Calculated properties

Q: What does SOGGA give for the Ni-Pd-Cd compound Ni2PdCd4 (I4/mmm, No. 139)?
A: The cell volume V is 220.0 Å³ and the number of formula units Z is 2.

Q: What does AM05 give for brownmillerite-type Co2O5Sr2 (Ima2, No. 46)?
A: The unit cell volume (36 atoms) is 457.2 Å³.

Q: What does r2SCAN+rVV10 give for Cd14SnTe16 (cadmium tin telluride) (P-42m, No. 111)?
A: The cell volume V (31 atoms) is 1081 Å³.

Task: estimate the DFT (PBEsol) result for Sc3Se2Si (C2/c, No. 15).
Answer: cell volume 473.3 Å³ and number of formula units Z 4

Q: What does DFT (PBEsol) give for zirconia (ZrO2) (P3121, No. 152)?
A: The unit-cell volume is 225.5 Å³ and the number of atoms in the cell is 9.

Q: What does PBE+U give for Mn2Pb3O8 (manganese lead oxide) (C2, No. 5)?
A: The volume of the unit cell is 418.3 Å³, the number of formula units Z is 2 and the volume per atom is 16.09 Å³.

Q: What does r2SCAN+rVV10 give for Rb5Au3S4 (rubidium gold sulfide) (C2, No. 5)?
A: The conventional cell volume is 837.8 Å³, the number of formula units Z is 2 and the volume per atom is 34.91 Å³.

Q: What does DFT (PBEsol) give for Li2BaSrSb2 (lithium barium strontium antimonide) (P-3m1, No. 164)?
A: The unit cell volume (6 atoms) is 172.5 Å³.

Q: What does DFT (r2SCAN) give for MgSnCl6 (magnesium tin chloride) (R-3, No. 148)?
A: The unit cell volume (hexagonal axes, Z = 3) is 571.0 Å³ and the volume per atom is 23.79 Å³.

Task: estimate the r2SCAN+D3(BJ) result for face-centered cubic iridium.
Answer: volume of the unit cell 56.26 Å³ and number of atoms in the cell 4

Q: What does DFT (r2SCAN) give for the Ti-Bi compound TiBi (P63/mmc, No. 194)?
A: The volume of the unit cell is 95.47 Å³ and the number of atoms in the cell is 4.

Task: estimate the DFT (PBEsol) result for Pd5Cu2Sb (palladium copper antimonide) (I4/mmm, No. 139).
Answer: volume of the unit cell 229.8 Å³, number of formula units Z 2 and volume per atom 14.36 Å³

Task: estimate the DFT (r2SCAN) result for the Sc-Ag-Cu-Al compound Sc4Ag2CuAl (R-3m, No. 166).
Answer: volume of the conventional unit cell (hexagonal axes, Z = 3) 459.7 Å³ and volume per atom 19.15 Å³

Q: What does DFT (PBEsol) give for AsSU (P4/nmm, No. 129)?
A: The unit cell volume (6 atoms) is 114.5 Å³.

Q: What does PET-MAD-S 1.6+D3(BJ) (machine-learned potential) give for BiSbSe3 (P2/m, No. 10)?
A: The unit cell volume is 278.9 Å³ and the number of atoms in the cell is 10.

Task: estimate the PET-MAD-S 1.6 (machine-learned potential) result for MgHg2WN4 (I-42m).
Answer: unit cell volume 240.2 Å³, number of atoms in the cell 16 and volume per atom 15.01 Å³

Task: estimate the EAM (force field) result for the Mg-Fe-Pd compound MgFePd6 (Fmm2, No. 42).
Answer: volume of the unit cell (32 atoms) 480.6 Å³ and volume per atom 15.02 Å³

Task: estimate the PET-OMat-S (machine-learned potential) result for B2 RuTi (Pm-3m, No. 221).
Answer: volume of the unit cell 29.24 Å³ and number of atoms in the cell 2

Q: What does DFT (r2SCAN) give for La2Pd21P6 (lanthanum palladium phosphide) (Fm-3m, No. 225)?
A: The unit cell volume (116 atoms) is 1815 Å³.

Task: estimate the hybrid DFT (HSE06) result for the Mg-Mn-Pt compound MgMn2Pt9 (P4/mmm, No. 123) (remark: doubtful).
Answer: unit cell volume (Z = 1) 180.4 Å³

Task: estimate the DFT (r2SCAN) result for BBeLiO3 (P-1, No. 2).
Answer: unit cell volume (12 atoms) 101.0 Å³ and volume per atom 8.420 Å³

Task: estimate the DFT (PBEsol) result for Au12ZnCu3 (Im-3m).
Answer: unit cell volume 506.0 Å³ and number of formula units Z 2

Q: What does r2SCAN+rVV10 give for BaCa3S4 (barium calcium sulfide) (P63/mmc, No. 194)?
A: The conventional cell volume is 398.6 Å³ and the number of formula units Z is 2.

Task: estimate the DFT (r2SCAN) result for NbMn2Co4Al (P4/mmm).
Answer: unit-cell volume 98.88 Å³ and number of formula units Z 1

Q: What does PET-OMAD-S+D3(BJ) (machine-learned potential) give for Ga4Se3Te (Pm, No. 6)?
A: The volume of the conventional unit cell is 193.9 Å³ and the number of formula units Z is 1.

Task: estimate the DFT (r2SCAN) result for Mg2In6N (Fm-3m).
Answer: volume of the conventional unit cell (36 atoms) 839.2 Å³

Q: What does PET-OMat-S (machine-learned potential) give for cesium hexabromoplatinate (Cs2PtBr6) (Fm-3m, No. 225)?
A: The cell volume V is 1352 Å³ and the number of formula units Z is 4.

Task: estimate the DFT (PBEsol) result for MgTe3 (P-421m).
Answer: cell volume V (Z = 2) 262.0 Å³

Task: estimate the PET-OMat-S (machine-learned potential) result for BrCaCsI2 (Pmmm, No. 47).
Answer: cell volume V 221.0 Å³ and number of atoms in the cell 5

Q: What does DFT (PBEsol) give for In5GaAs6 (indium gallium arsenide) (P-4m2, No. 115)?
A: The unit cell volume is 327.6 Å³ and the number of atoms in the cell is 12.

Task: estimate the DFT (r2SCAN) result for TaNi (P4/nmm).
Answer: unit-cell volume 57.01 Å³, number of formula units Z 2 and volume per atom 14.25 Å³

Q: What does DFT (r2SCAN) give for WRe5Ga6Si6 (tungsten rhenium gallium silicide) (Cmm2, No. 35)?
A: The unit cell volume is 493.6 Å³ and the number of formula units Z is 2.